Task: estimate the r2SCAN and HSE06 result for La13Gd3O24 [No. 5].
Answer: maximum thickness-shear electromechanical coupling coefficient k² 0.0 %, highest e31,f under substrate clamping 0.04 C/m² and maximum energy harvesting figure of merit 0.01 GPa

Q: What does r2SCAN give for MgTiIrPt [No. 119]?
A: The DOS at EF with SOC is 0.28 per eV per atom and the atomisation energy per atom including spin-orbit effects is 5.34 eV/atom.

Task: estimate the r2SCAN+rVV10 result for NdN(100) deposited on B6O(01-12).
Answer: interface separation energy 2.29 J m⁻², minimum distance across the interface d_min 1.55 Å and interface dipole Δ -2.15 eV

Task: estimate the r2SCAN result for MoMnCo2 [Fm-3m].
Answer: reflectance trough wavelength 540 nm and reflectivity at the dip 59 %

Q: What does r2SCAN+U+rVV10 give for Cu2AuF8 [No. 2]?
A: The ΔHf is -1.46 eV/atom.

Task: estimate the r2SCAN+rVV10 result for Ba4PdCuZn2 [No. 187].
Answer: compression modulus 16 GPa

Q: What does r2SCAN+U give for Mo8O23 [No. 13]?
A: The E above hull is 0.0 meV atom⁻¹ and the calculated density is 4.24 g/cm³.

Task: estimate the r2SCAN + spin-orbit coupling result for K2Se3 [Cmc21] (remark: The undoped crystal's own electrons and holes change the coefficient by 10 μV/K or more up to 10¹⁹ per cm³ at 900 K, and the second set's often at heavier doping and lower temperature too. Those values, of which some even have their sign reversed, hang on the gap, and on giving electrons and holes the same relaxation time. r2SCAN usually makes a gap too narrow. HSE06 gives these bands a gap of 1.49 eV).
Answer: thermopower S (undoped, T = 600 K) -593 μV K⁻¹ and thermopower S (undoped, T = 900 K) -456 μV K⁻¹